DFT results

When V₂CuO₆ [P1̄] is calculated with r2SCAN+U+rVV10, the unit cell volume (Z = 4) is 407.5 Å³.
We ran LDA on rock-salt HfC and found that its unit cell volume (Z = 4) is 95.80 Å³ and its volume per atom is 11.98 Å³.
We ran r2SCAN+U on Mo₁₅CdMg₈O₃₂ [Cm] and found that its unit cell volume is 1362 Å³ and its number of atoms in the cell is 112.
We ran PBEsol on scotlandite (PbSO₃) and found that its unit cell volume (Z = 2) is 144.5 Å³.
We ran PBE+U on Sn₃TiO₈ [P3m1] and found that its unit cell volume is 351.2 Å³ and its number of atoms in the cell is 12.
When LiInTe2 [R3m] is calculated with rev-vdW-DF2, the unit cell volume (hexagonal axes) is 400.0 Å³, the number of atoms in the cell is 12 and the volume per atom is 33.33 Å³.
We ran r2SCAN on MnLi₂Te₂ [R3m] and found that its unit cell volume (hexagonal axes, 15 atoms) is 406.1 Å³.
We ran r2SCAN on Bi₂Gd₅Ba₂Te₅ [I4/mmm] and found that its unit cell volume is 963.5 Å³, its number of formula units Z is 2 and its volume per atom is 34.41 Å³.
When Zn₁₁Rb₈GeS₁₆ [C2] is calculated with r2SCAN, the unit cell volume is 1762 Å³ and the number of formula units Z is 2.
We ran r2SCAN on HfPtGa6 [R-3m] and found that its unit cell volume (hexagonal axes, 24 atoms) is 439.2 Å³.
When Au₂Pd₂W [Cm] is calculated with MACE-MPA-0 (machine-learned potential), the unit cell volume (Z = 2) is 161.4 Å³ and the volume per atom is 16.14 Å³.
We ran r2SCAN+U on NbNaSb₂O₆ [Pa3̄] and found that its unit cell volume is 631.6 Å³, its number of atoms in the cell is 40 and its volume per atom is 15.79 Å³.
We ran SevenNet-0 (machine-learned potential) on AlAgNiTa [F4̄3m] and found that its unit cell volume (16 atoms) is 244.0 Å³.
When Ga₄InAsSb₄ [Imm2] is calculated with HSE06, the unit cell volume is 575.8 Å³ and the number of formula units Z is 2.
We ran r2SCAN+D3(BJ) on NaBrF₂ [P6₃/mmc] and found that its unit cell volume (8 atoms) is 141.8 Å³.
When NbScO₄ [P2₁/c] is calculated with r2SCAN, the unit cell volume is 142.7 Å³, the number of formula units Z is 2 and the volume per atom is 11.89 Å³.
When Mg6SeTe5 [P3m1] is calculated with MACE-MPA-0 (machine-learned potential), the unit cell volume is 398.6 Å³ and the number of formula units Z is 1.
We ran PET-OMAD-S+D3(BJ) (machine-learned potential) on BiSb₃Te₆ [Cm] and found that its unit cell volume (20 atoms) is 611.4 Å³ and its volume per atom is 30.57 Å³.
We ran r2SCAN+rVV10 on Ti₃YN₄ [Pm3̄m] and found that its unit cell volume is 85.92 Å³ and its number of atoms in the cell is 8.
When NpAcYO₆ [P3̄1c] is calculated with r2SCAN+U, the unit cell volume (18 atoms) is 299.2 Å³.
We ran optB88-vdW on GaAlAsSb [P3m1] and found that its unit cell volume (4 atoms) is 107.6 Å³ and its volume per atom is 26.90 Å³.
We ran r2SCAN on ZnBa₂N₂ [I4/mmm] and found that its unit cell volume (Z = 2) is 225.1 Å³.
We ran r2SCAN on TiTaAl6 [P4/mmm] and found that its unit cell volume (Z = 1) is 125.5 Å³.
When hcp Ag [P63/mmc] is calculated with EAM (force field), the unit cell volume is 34.20 Å³ and the number of atoms in the cell is 2.
We ran MACE-MPA-0 (machine-learned potential) on Cr₂Nb₂VTi₂ [C2/m] and found that its unit cell volume is 214.0 Å³ and its number of formula units Z is 2.
We ran HSE06 on KRa2Nb3O10 [Cmc21] and found that its unit cell volume (64 atoms) is 984.3 Å³.
We ran PBE on Ni₃CoSi₄ [P2₁/m] and found that its unit cell volume is 193.6 Å³ and its number of formula units Z is 2.
We ran PBEsol+D3(BJ) on GaZn₂AuCa [I4mm] and found that its unit cell volume (10 atoms) is 182.4 Å³.
When HfNb3N4 [Cm] is calculated with PBE, the unit cell volume is 175.1 Å³, the number of formula units Z is 2 and the volume per atom is 10.94 Å³.
We ran HSE06 on Sc2SbSe [Pmmn] and found that its unit cell volume (Z = 2) is 185.5 Å³ and its volume per atom is 23.19 Å³.
We ran r2SCAN on ordered Hf₂IrPdSnSb₀.₅As₀.₅ [R3m] and found that its unit cell volume (hexagonal axes, 36 atoms) is 736.9 Å³ and its volume per atom is 20.47 Å³.
We ran r2SCAN on FeNi₂Ge [Fm3̄m] and found that its unit cell volume is 186.2 Å³ and its number of formula units Z is 4.